| Crystal | Space group | Method | Remark | Total spin moment [μB per formula unit] |
|---|---|---|---|---|
| Li8TiO6 | #185 | r²SCAN | - | 0.00 |
| As3PTeS4 | #2 | r2SCAN+rVV10 | - | 0.00 |
| SrCaSiO4 | Pnma | r²SCAN | - | 0.00 |
| La5Ge3 | #140 | r²SCAN | - | 0.00 |
| Mn4Fe2PbSi | P-4m2 | OFR2 | doubtful; another spin order may be lower | 4.02 |
| ThNiCu | Pnma | PBEsol | - | 0.00 |
| Fe4Pt3Pd | Cmmm | RPBE | another spin order may be lower | 13.26 |
| YBiCl6 | #146 | PBEsol | - | 0.00 |